Computed values

Ga2AlPAs2 (Cm, No. 8) / DFT (r2SCAN) / average volume per atom: 21.9 Å³ per atom
LaAgMgGa4 (P4/mmm) / hybrid DFT (HSE06) / average volume per atom: 21.4 Å³ per atom
Na2Li2Ta3NbTe8 (Cm) / PET-MAD-S 1.6 (machine-learned potential) / average volume per atom: 24.1 Å³ per atom
PtRhNiAl3 (P4mm, No. 99), +1.2% uniaxial strain along [110] / r2SCAN+rVV10 / average volume per atom: 13.1 Å³ per atom
AgMg2InSe4 (Cm, No. 8) / r2SCAN+rVV10 / average volume per atom: 26.7 Å³ per atom
CoPtO2 delafossite / r2SCAN+U / average volume per atom: 10.3 Å³ per atom
Sr3MoS6 (P21/c) / DFT-PBEsol / average volume per atom: 24.2 Å³ per atom
Cu5Au5Sn2 (P2, No. 3) / hybrid DFT (HSE06) / average volume per atom: 16.1 Å³ per atom
wurtsalt ZnZrN2 (P3m1) / r2SCANh / average volume per atom: 12.2 Å³ per atom
LaIn2 (Fd-3m, No. 227) / PET-OMat-S (machine-learned potential) / average volume per atom: 27.9 Å³ per atom
K4RhSbCl12 (P4/mmm, No. 123) / r2SCAN+rVV10 / average volume per atom: 25.9 Å³ per atom
Mn2Rh (I4/mmm) / DFT (r2SCAN) / average volume per atom: 14.1 Å³ per atom
Pa3Te (Pm-3m, No. 221) / DFT (r2SCAN) / average volume per atom: 23.9 Å³ per atom
Pt7Ni (Fm-3m, No. 225), -3% uniaxial strain along [111] / MACE-MPA-0 (machine-learned potential) / average volume per atom: 15.1 Å³ per atom
Ta3NbMo2 (P4/mmm, No. 123) / r2SCAN+rVV10 / average volume per atom: 17.0 Å³ per atom
In5SnSb3Te (P1, No. 1) / BEEF-vdW / average volume per atom: 38.2 Å³ per atom